We ran r2SCAN+rVV10 on trigonal MoSe6SnZr [P312, trigonal] and found that its conventional cell volume (9 atoms) is 220.2 Å³ and its volume per atom is 24.47 Å³.
When cubic aluminum [Pm-3n, cubic] is calculated with rMS-RPBEl, the conventional cell volume (8 atoms) is 136.2 Å³ and the volume per atom is 17.03 Å³.
We ran r2SCAN+U on Ba2HfMoO6 [P4/mmm] and found that its conventional cell volume is 282.0 Å³, its number of atoms in the cell is 20 and its volume per atom is 14.10 Å³.
When tetragonal STeZn2 [I-42d, tetragonal] is calculated with DFT-PBEsol, the conventional cell volume is 370.6 Å³ and the number of formula units Z is 4.
We ran DFT (r2SCAN) on orthorhombic Ag2Ca3Zn [Cmmm, orthorhombic] and found that its conventional cell volume is 297.6 Å³, its number of atoms in the cell is 12 and its volume per atom is 24.80 Å³.
We ran RPBE on tetragonal Br5RbSn2 [I4/mcm, tetragonal] and found that its conventional cell volume (Z = 4) is 1326 Å³ and its volume per atom is 41.45 Å³.
When orthorhombic C2NbTa [Pmmn, orthorhombic] is calculated with SevenNet-l3i5 (machine-learned potential), the conventional cell volume is 90.81 Å³ and the number of formula units Z is 2.
We ran DFT-PBEsol on CdAlSbS [R3m] and found that its conventional cell volume (hexagonal axes) is 321.8 Å³, its number of formula units Z is 3 and its volume per atom is 26.82 Å³.
We ran DFT-PBEsol on monoclinic Bi5PSc6 [C2/m, monoclinic] and found that its conventional cell volume is 593.6 Å³, its number of formula units Z is 2 and its volume per atom is 24.73 Å³.
We ran rev-vdW-DF2 on AlBN2 [P-6m2] and found that its conventional cell volume is 49.68 Å³ and its number of formula units Z is 1.
When hexagonal close-packed titanium is calculated with DFT (LDA), the conventional cell volume (2 atoms) is 32.16 Å³.
When trigonal Co3Ni2Pd [P3m1, trigonal] is calculated with EAM (force field), the conventional cell volume (Z = 1) is 71.01 Å³.
We ran DFT (r2SCAN) on cubic CrO6Pb2W [Fm-3m, cubic] and found that its conventional cell volume is 494.3 Å³ and its number of atoms in the cell is 40.
We ran DFT-PBE on RbBiO2 [C2/c] and found that its conventional cell volume (16 atoms) is 366.6 Å³.
When triclinic ordered Hf0.25Zr0.75Se2 [P1, triclinic] is calculated with WC, the conventional cell volume (12 atoms) is 269.7 Å³ and the volume per atom is 22.48 Å³.
We ran hybrid DFT (HSE06) on orthorhombic AcLuS3 [Cmcm, orthorhombic] and found that its conventional cell volume (20 atoms) is 495.7 Å³ and its volume per atom is 24.78 Å³.
When hexagonal AlCu [P-6m2, hexagonal] is calculated with optB88-vdW, the conventional cell volume is 27.95 Å³ and the number of formula units Z is 1.
We ran SevenNet-0 (machine-learned potential) on Mn2PAs [Pmc21] and found that its conventional cell volume is 104.2 Å³, its number of formula units Z is 2 and its volume per atom is 13.02 Å³.
We ran PET-OMAD-S (machine-learned potential) on SrNi2Ge2 [I4/mmm] and found that its conventional cell volume is 173.1 Å³ and its number of atoms in the cell is 10.
When orthorhombic PdTiZr [Amm2, orthorhombic] is calculated with DFT (r2SCAN), the conventional cell volume (24 atoms) is 433.9 Å³.
When V4Mn5O12 [C2/c] is calculated with DFT (r2SCAN), the conventional cell volume (84 atoms) is 929.6 Å³ and the volume per atom is 11.07 Å³.
We ran DFT (r2SCAN) on cubic chromium monocarbide [Fm-3m, cubic] (remark: doubtful) and found that its conventional cell volume is 71.37 Å³, its number of atoms in the cell is 8 and its volume per atom is 8.921 Å³.
We ran DFT (LDA) on HfN [F-43m] and found that its conventional cell volume (8 atoms) is 112.7 Å³.
We ran DFT-PBEsol on BiTe [Fm-3m] and found that its conventional cell volume (8 atoms) is 261.6 Å³.
When rhombohedral ordered Cd0.4Zn0.6Se [R3m, rhombohedral] is calculated with PET-OMAD-S (machine-learned potential), the conventional cell volume (hexagonal axes) is 738.4 Å³ and the number of atoms in the cell is 30.
We ran DFT (r2SCAN) on orthorhombic Bi2Ca2Cd [Cmc21, orthorhombic] and found that its conventional cell volume (Z = 4) is 629.9 Å³.
We ran r2SCAN+U on V2MoO5 [P21/c] and found that its conventional cell volume is 340.5 Å³ and its number of formula units Z is 4.
We ran DFT (r2SCAN) on Cu3Au-type MnPt3 and found that its conventional cell volume is 59.76 Å³, its number of atoms in the cell is 4 and its volume per atom is 14.94 Å³.
When PON [P41] is calculated with DFT (r2SCAN), the conventional cell volume is 147.1 Å³, the number of formula units Z is 4 and the volume per atom is 12.26 Å³.
We ran HSE06+D3 on tetragonal bismuth oxybromide [P4/nmm, tetragonal] and found that its conventional cell volume is 119.8 Å³ and its number of formula units Z is 2.
When SrLaCoFeO6 [R-3] is calculated with r2SCAN+U, the conventional cell volume (hexagonal axes, 60 atoms) is 685.8 Å³.
We ran OFR2 on AsS4Tl3 fangite and found that its conventional cell volume is 868.5 Å³ and its number of formula units Z is 4.